Computed values

Si in place of Ga at the interface of TiN(111) on GaN(10-10), 3.03×10¹⁴ per cm²; HSE06 (remark: another sort of site lies lower; a lone dopant may differ; an idealized interface; the same calculation in r2SCAN failed its lab check on Si and Ge); ΦBn: 0.66 eV; hole Schottky barrier height: 2.54 eV
Ru(10-10) [P63/mmc]/Bi2TeO5(100) [Aem2] interface; r2SCAN+rVV10 with HSE06 band edges (remark: this method failed a lab check: a barrier's change between two metals on one substrate); n-type Schottky barrier height: 0.92 eV; p-type Schottky barrier height: 2.17 eV
PtSb/6H-SiC(0001) interface; r2SCAN with HSE06 band edges (remark: this method failed its lab check); n-type Schottky barrier height: 1.44 eV; p-type Schottky barrier height: 1.47 eV
Ti5Te4(110) [I4/m]/SnNb2O6(100) [C2/c] interface; r2SCAN+rVV10 with HSE06 band edges (remark: this method failed a lab check: a barrier's change between two metals on one substrate); n-type Schottky barrier height: 0.54 eV; p-type Schottky barrier height: 1.94 eV
W(110) [Im-3m]/GdAlO3(100) [Pnma] interface; r2SCAN+rVV10 with HSE06 band edges (remark: this method failed a lab check: a barrier's change between two metals on one substrate; 4f levels left out); n-type Schottky barrier height: 2.77 eV; p-type Schottky barrier height: 4.07 eV
Bi(0001) on ZrO2(110) (polar orthorhombic hafnia structure); r2SCAN+rVV10 with HSE06 band edges; n-type Schottky barrier height: 2.42 eV
TaNi3(100) [Pmmn]/TbPO4(110) [I41/amd] interface; r2SCAN+rVV10 with HSE06 band edges (remark: this method failed a lab check: a barrier's change between two metals on one substrate; 4f levels left out); n-type Schottky barrier height: 3.19 eV; p-type Schottky barrier height: 4.72 eV
P63/mmc PtSn(10-10) on Fm-3m CaF2(111); r2SCAN+rVV10 with HSE06 band edges (remark: this method failed a lab check: a barrier's change between two metals on one substrate); n-type Schottky barrier height: 3.58 eV; p-type Schottky barrier height: 5.92 eV